Calculated properties

formula  symmetry  method  cell volume (Z = 2) [Å³]  volume per atom [Å³]
Mn2FeB2  P4/mbm  r²SCAN  89.30  8.930